Simulation summary

At the rVV10 level, MnGeSe4 (space group C2/m) (on the lattice of MnGeS4) shows a magnetic moment per atom of 0.4 μB per atom.